Computed values

When LuScAl2O6 in Pmn21 is calculated with r²SCAN, the unit-cell volume (Z = 2) is 192.2 Å³.
When AgGaC4P2N2 in Cmm2 is calculated with r²SCAN, the unit-cell volume (20 atoms) is 547.7 Å³.
We ran MS0 on ordered Rb0.5K0.5ClF in Cmcm and found that its unit-cell volume is 571.2 Å³ and its number of atoms in the cell is 24.
We ran r2SCAN+rVV10 on Pb3SnSiS7 in P63 and found that its unit-cell volume (Z = 2) is 581.8 Å³.
When TiVN2 in R-3m is calculated with GFN1-xTB (tight binding), the unit-cell volume (hexagonal axes, 24 atoms) is 199.4 Å³.
When VPt4S3Se7 in P3m1 is calculated with r2SCAN+D3(BJ), the unit-cell volume is 303.3 Å³, the number of atoms in the cell is 15 and the volume per atom is 20.22 Å³.
We ran r²SCAN on CuTa4Te4Se4 in F-43m and found that its unit-cell volume is 1279 Å³ and its number of formula units Z is 4.
We ran PBE on ordered Hf0.5Ti0.5V2 in F-43m and found that its unit-cell volume (24 atoms) is 376.1 Å³.
We ran r2SCAN+rVV10 on RbLiBeF4 in P63 and found that its unit-cell volume is 196.8 Å³, its number of atoms in the cell is 14 and its volume per atom is 14.06 Å³.
When Pd2Cd5Ag in Cmmm is calculated with HSE06, the unit-cell volume is 295.1 Å³ and the number of formula units Z is 2.
We ran r²SCAN on Ca2Pt3Al4Si in P-4m2 and found that its unit-cell volume is 186.1 Å³ and its number of atoms in the cell is 10.
When K2FeBr4 in P-1 is calculated with r2SCAN+U+rVV10, the unit-cell volume is 455.6 Å³, the number of atoms in the cell is 14 and the volume per atom is 32.54 Å³.
When V2Pt in Fm-3m is calculated with PBE, the unit-cell volume (Z = 4) is 211.6 Å³.
We ran HISS on ordered Sr0.5Ca0.5PtGe3 in Amm2 and found that its unit-cell volume (20 atoms) is 398.7 Å³.
When ZrW2CrC4 in R3m is calculated with PBEsol, the unit-cell volume (hexagonal axes, 24 atoms) is 248.2 Å³.
When GeScBiTe4 in Cmme is calculated with r²SCAN, the unit-cell volume is 888.7 Å³, the number of atoms in the cell is 28 and the volume per atom is 31.74 Å³.
We ran r²SCAN on HfSnO4 in I41/a and found that its unit-cell volume is 269.9 Å³, its number of formula units Z is 4 and its volume per atom is 11.25 Å³.
When LiGaGe in P63mc is calculated with r²SCAN, the unit-cell volume (Z = 2) is 102.3 Å³.
When LaAl2C2 in P-3m1 is calculated with HSE06, the unit-cell volume is 69.40 Å³ and the number of formula units Z is 1.
We ran PBE on V in Im-3m and found that its unit-cell volume (2 atoms) is 26.92 Å³.
When YRu2Si2 in Fmmm is calculated with r²SCAN, the unit-cell volume is 330.8 Å³ and the number of atoms in the cell is 20.
When Cu2HgBr3I in P1 is calculated with HSE06, the unit-cell volume is 212.5 Å³ and the number of formula units Z is 1.
When AgCu in P4/mmm is calculated with PBEsol, the unit-cell volume is 28.12 Å³ and the number of atoms in the cell is 2.
When B2 BeCo is calculated with revTPSS, the unit-cell volume (2 atoms) is 16.91 Å³.